CoP$_{3}$ [Im$\bar{3}$], interstitial H atom, in the growth regime where the defect forms most readily by r2SCAN with HSE06 band edges (remark: further charges may be stable) → defect formation energy E^f for a mid-gap Fermi level 2.14 eV